CB electrons in B4 Bi1 Ga3 O12 (space group R32, no. 155) was studied in r2SCAN+SOC, where its Seebeck coefficient at 300 K and a carrier concentration of 1e+18 cm⁻³ equals -724 uV/K, its Seebeck coefficient at 300 K and a carrier concentration of 1e+19 cm⁻³ equals -526 uV/K, its Seebeck coefficient at 300 K and a carrier concentration of 1e+20 cm⁻³ equals -328 uV/K and its Seebeck coefficient at 300 K and a carrier concentration of 1e+21 cm⁻³ equals -131 uV/K.